Q: What does r2SCAN give for Cd$_{4}$Sn$_{4}$S$_{4}$TeSe$_{3}$ (#42)?
A: The mean interatomic distance between tellurium and its 6 nearest neighbouring atoms is 3.013 Å.